Simulation summary

compound, symmetry, method, result
Mg4Co8Si16O39(CN)F9, "P1, #1", r²SCAN+U+rVV10, unit cell volume (Z = 1) 1076 Å³; volume per atom 13.79 Å³
La4PAsSb2, "P2/m, #10", DFT (LDA), volume of the conventional unit cell 239.5 Å³; number of formula units Z 1
intermetallic NbAuAl2, "P4/mmm, #123", hybrid DFT (HSE06), unit cell volume 64.22 Å³; number of formula units Z 1
intermetallic CdAg5In2, "I4/mmm, #139", SevenNet-0 (machine-learned potential), unit cell volume 311.8 Å³; number of formula units Z 2
NaCuH2S2, "Pccm, #49", DFT-PBE, conventional cell volume (Z = 2) 204.9 Å³
Ni6GeSb, "Fm-3m, #225", DFT (r2SCAN), unit-cell volume 380.5 Å³; number of formula units Z 4
calcium bismuth oxide CaBi2O4, "Pnma, #62", DFT (r2SCAN), volume of the conventional unit cell (Z = 4) 422.5 Å³
AsCuS2, "P3m1, #156", DFT-PBEsol, cell volume V 70.86 Å³; number of formula units Z 1; volume per atom 17.72 Å³